Simulation summary

compound, symmetry, system, functional, density of states within about 0.2 eV of the Fermi energy [states/eV per atom], ΔE vs. the undeformed cell [meV per atom], longitudinal stress in uniaxial tension (+) or compression (−) [GPa]
Sr2CoGe, "R3m, rhombohedral", uniaxial strain ∥ [0001]: +2%, SG4, 1.025, 1.171, 0.705